1. 4H polytype of SiC containing 10^17 In dopant atoms/cm³ after growth at 1700 °C with anion share 1: VASP (PBEsol) acceptor ionization energy 0.274 eV, solute supersaturation Δμ 1.16 eV
2. sodium-doped Cu$_2$O with a dopant concentration of 10^19.6 cm⁻³, annealed at 550 °C after growth at 1100 °C, an anion share of 1 and a hydrogen partial pressure of 10^−0.5 bar: VASP (PBEsol) (remark: hydrogen from H2 or its compound with the anion, whichever gives it the lower chemical potential) acceptor ionization energy 0.145 eV
3. hexagonal 4H-SiC grown at T = 2200 °C (anion share 1) and doped to 10^20.3 cm⁻³ with aluminum and to 10^19.8 cm⁻³ with germanium: HSE06 with charged-cell correction acceptor ionization energy 0.213 eV
4. magnesium-doped GaN with a dopant concentration of 10^18.2 cm⁻³, annealed at 900 °C after growth at 1400 °C, an anion share of 1 and a hydrogen partial pressure of 10^−1 bar: HSE (33% exact exchange) (remark: hydrogen from H2 or its compound with the anion, whichever gives it the lower chemical potential) acceptor ionization energy 0.461 eV
5. 4H polytype of SiC containing 10^19.3 Mg dopant atoms/cm³ after growth at 1950 °C in a 10^−1 bar hydrogen ambient with anion share 1: our DFT code (r2SCAN) (remark: hydrogen from H2 or its compound with the anion, whichever gives it the lower chemical potential) acceptor ionization energy 0.268 eV, solute supersaturation Δμ 1.12 eV
6. 4H polytype of SiC containing 10^16.1 Be dopant atoms/cm³ after growth at 2000 °C with anion share 1: our DFT code (r2SCAN) acceptor ionization energy 0.282 eV, log10 dopant solubility [cm^-3] 18.57, solute supersaturation Δμ -1.04 eV
7. 1% ZnSe-alloyed ZnTe grown at T = 1000 °C and anion share 0.32 with doping levels of 10^19.93 cm⁻³ (P) and 10^19.3 cm⁻³ (Cl): HSE (33% exact exchange) with Kumagai-Oba correction acceptor ionization energy 0.0482 eV
8. indium-doped GeO$_2$ with a dopant concentration of 10^15 cm⁻³, annealed at 750 °C after growth at 1050 °C, an anion share of 1 and a hydrogen partial pressure of 10^0 bar: VASP (PBEsol with hybrid band edges) (remark: hydrogen from H2 or its compound with the anion, whichever gives it the lower chemical potential) acceptor ionization energy 0.112 eV
9. Be-doped cubic BN (10^19.4 cm⁻³) grown at 1700 °C with an anion share of 1: VASP (PBEsol) acceptor ionization energy 0.174 eV